Calculated properties

crystal	space group	system	theory	remark	result
intermetallic Ca$_2$NiGa$_2$	C2/m	-	r2SCAN	-	second-order elastic constant C$_{11}$ 62.0 GPa; second-order elastic constant C$_{12}$ 41.5 GPa; second-order elastic constant C$_{13}$ 30.6 GPa; second-order elastic constant C$_{22}$ 73.3 GPa; second-order elastic constant C$_{23}$ 54.9 GPa; second-order elastic constant C$_{33}$ 89.5 GPa
C$_{12}$H$_7$FO$_3$	P$\bar{1}$	-	r2SCAN+rVV10	-	electron effective mass m$_n$* (density of states) 3.2 m_0; CB effective density of states at 300 K 1.5e+20 per cm³; ΔE to next CB 0.09 eV; hole effective mass m$_h$* 5.1 m_0; m*$_{DOS}$,h 4.9 m_0; valence band effective density of states N$_v$ at 300 K 2.7e+20 per cm³
Mg3Ru2Ga3	P-62m	-	r2SCAN	-	G-modulus 34.0 GPa; Young's modulus of elasticity 92.2 GPa; Poisson's ratio ν 0.35; ρ$_{calc}$ 6.16 g/cc; bulk modulus −V(∂P/∂V) 105 GPa
brannerite cadmium metavanadate	-	interstitial vanadium	r2SCAN with HSE06 band edges	further charges may be stable	(2+/+) CTL above the VBM 2.98 eV; (2+/+) CTL below the CBM 0.71 eV